[DFT (r2SCAN)] hexagonal cesium technetium hydride Cs2TcH9 (P-62m): distance to the next valence band = 0.00 eV